Crystal	Space group	Theory	Volume-normalized absorption cross section of a small nanosphere in water (400–700 nm) [μm²/μm³]	Volume-normalized absorption cross section of a small nanosphere in water (700–1350 nm) [μm²/μm³]
AlAu₄Ag₂	Cmmm	r²SCAN	24	2.3
AuPdNiTi	I4̄m2	r²SCAN	8.3	2.6
YReB4	Pbam	r²SCAN	12	5.0
ZrAgIn	P-6m2	r²SCAN	17	4.2
Hf2Au2In	P42/mnm	r²SCAN	14	3.6
Co2VSi	P4/mmm	r²SCAN	9.7	4.3
Sn₂GaCa	P4/mmm	r²SCAN	8.4	2.6
La₃PS₂	P3̄m1	r²SCAN+rVV10	13	31
NbSnTe₂	P6̄m2	r²SCAN+rVV10	14	6.2
Co₂MoNb₃	Fmm2	r²SCAN	9.7	3.1
ZrScGe₄	Amm2	r²SCAN	12	3.8
RhNb₆Ta₅	Cmmm	r²SCAN	14	3.3